DFT results

## ordered LaIn<sub>0.5</sub>Ga<sub>0.5</sub> (Fm-3m)
SevenNet-0 (machine-learned potential) results
K<sub>0</sub>: 49 GPa